* Li₂CoF₄ (C2/m, No. 12): r²SCAN+U electron effective mass along the b axis 17 m_0
* Ga4SbAs3 (P-43m), (110) surface: r²SCAN+rVV10 γ_surf 0.77 J/m2